Computed values

With r²SCAN+rVV10, we obtain for La₆PtSe₂S₃ in No. 12 an ε_1 at 633 nm of -1.7 and an imaginary part of the dielectric function at 633 nm of 3.3.
With r2SCAN, we obtain for YPt2Zn2 in I4/mmm an ε_1 at 633 nm of -4.0 and an imaginary part of the dielectric function at 633 nm of 14.